Simulation summary

B3 Co1 Ti1 [#63]; DFT (r2SCAN); computed Eg: 0.0 eV
N3 Pu1 Y2 [#12]; hybrid DFT (HSE06); computed Eg: 0.0 eV
Pd1 Ti2, (101) film, ~12 Å thick, outermost Ti replaced by Mg; HISS; computed Eg: 0.0 eV
As2 Cu2 Ge1 Si1 Zr2 [#115]; WC; computed Eg: 0.0 eV
Co1 Fe1 Ga1 Ru1 [#111]; hybrid DFT (HSE06); computed Eg: 0.0 eV
Ag1 Al3 As2 Te2 [#115]; hybrid DFT (HSE06); computed Eg: 1.5 eV
PdAs2 [C2/c]; hybrid DFT (HSE06); computed Eg: 0.8 eV
As4 Ni3 Rh1 Y2 [#115]; DFT (r2SCAN); computed Eg: 0.0 eV